| Compound | Space group | Functional | Remark | Result |
|---|---|---|---|---|
| HfMnSb | P4/nmm, No. 129 | MACE-MPA-0 (machine-learned potential) | - | volume of the unit cell 113.9 Å³; number of formula units Z 2 |
| ZrTiCr2Fe2 | Amm2, No. 38 | DFT-PBE | - | volume of the unit cell 330.7 Å³; number of atoms in the cell 24 |
| CdIr2O4 | Fd-3m | DFT-r2SCAN | - | volume of the unit cell 705.6 Å³; number of atoms in the cell 56; volume per atom 12.60 Å³ |
| PdGa2 | I4/mcm, No. 140 | PET-MAD-S 1.6 (machine-learned potential) | - | volume of the unit cell (Z = 4) 193.7 Å³; volume per atom 16.14 Å³ |
| Mg2AsH | R-3m, No. 166 | DFT-PBEsol | - | volume of the unit cell (hexagonal axes) 262.7 Å³; number of formula units Z 3 |
| Au2O(PO4) | P-1, No. 2 | r2SCAN+rVV10 | - | volume of the unit cell (Z = 2) 252.8 Å³ |
| TiMg | P4/nmm, No. 129 | DFT-PBEsol | - | volume of the unit cell 76.19 Å³; number of atoms in the cell 4; volume per atom 19.05 Å³ |
| LaTh5S6 | C2/m, No. 12 | DFT-r2SCAN | - | volume of the unit cell 569.3 Å³; number of atoms in the cell 24 |
| BaPtAs2 | P2/m, No. 10 | r2SCAN+rVV10 | - | volume of the unit cell 100.0 Å³; number of atoms in the cell 4 |
| Mn3ZnN | Pm-3m | SCAN | not the ground state; doubtful | volume of the unit cell 60.73 Å³; number of formula units Z 1; volume per atom 12.15 Å³ |
| MnFe2S4 | Pmn21 | DFT-r2SCAN | - | volume of the unit cell (14 atoms) 297.6 Å³ |
| Tl2MnSiSe4 | I-42m | HISS | - | volume of the unit cell 429.0 Å³; number of formula units Z 2 |
| CdAuSn | P6_3/mmc, No. 194 | MACE-MPA-0 (machine-learned potential) | - | volume of the unit cell 135.2 Å³; number of atoms in the cell 6 |
| ZnCd3Te4 | R3m, No. 160 | DFT-r2SCAN | - | volume of the unit cell (hexagonal axes) 805.3 Å³; number of formula units Z 3 |
| CuAg3Cd2Ge2S4Se4 | C2 | PET-MAD-S 1.6 (machine-learned potential) | - | volume of the unit cell 759.9 Å³; number of formula units Z 2 |
| Li5Cu3S4 | P-42m, No. 111 | r2SCANh | - | volume of the unit cell 168.1 Å³; number of atoms in the cell 12; volume per atom 14.01 Å³ |
| K4Np3TiS8 | R-3m, No. 166 | r2SCAN+rVV10 | - | volume of the unit cell (hexagonal axes, Z = 3) 1223 Å³ |
| MgScS2 | R-3m | DFT-PBEsol | - | volume of the unit cell (hexagonal axes) 206.8 Å³; number of atoms in the cell 12 |
| YSc2Al2N5 | R3m | DFT-r2SCAN | - | volume of the unit cell (hexagonal axes) 323.7 Å³; number of atoms in the cell 30 |
| BaAl4 | I4/mmm | MACE-MPA-0 (machine-learned potential) | - | volume of the unit cell 237.1 Å³; number of atoms in the cell 10 |
| Ba3V2S8 | R-3m, No. 166 | DFT-PBE | - | volume of the unit cell (hexagonal axes) 1208 Å³; number of formula units Z 3 |
| In2Si2O7 | P21/c | DFT-HSE06 | - | volume of the unit cell 261.4 Å³; number of atoms in the cell 22 |
| BiNb2S4 | R-3m, No. 166 | DFT-r2SCAN | - | volume of the unit cell (hexagonal axes) 441.6 Å³; number of atoms in the cell 21 |
| Pb2HFBr2 | P-4m2, No. 115 | MS2 | - | volume of the unit cell (Z = 1) 129.4 Å³ |
| TeO3 | P6322 | WC | - | volume of the unit cell 87.53 Å³; number of atoms in the cell 8 |
| KScO2 | R-3m | DFT-r2SCAN | - | volume of the unit cell (hexagonal axes, Z = 3) 163.8 Å³ |
| Ba3SnN | P63/mmc | r2SCAN+rVV10 | - | volume of the unit cell (10 atoms) 336.6 Å³ |
| GaAl4As5 | Imm2 | MACE-MPA-0 (machine-learned potential) | - | volume of the unit cell 468.9 Å³; number of formula units Z 2 |
| RuIr2Si2 | P-3m1, No. 164 | DFT-r2SCAN | - | volume of the unit cell 69.93 Å³; number of formula units Z 1 |
| RhPdB | Fdd2, No. 43 | r2SCAN+rVV10 | - | volume of the unit cell (Z = 16) 574.6 Å³ |
| HfTiAl5Si | Pmm2 | DFT-r2SCAN | - | volume of the unit cell 126.6 Å³; number of atoms in the cell 8 |
| LiMgSc2Pt2 | P-1, No. 2 | rev-vdW-DF2 | - | volume of the unit cell 107.1 Å³; number of formula units Z 1; volume per atom 17.85 Å³ |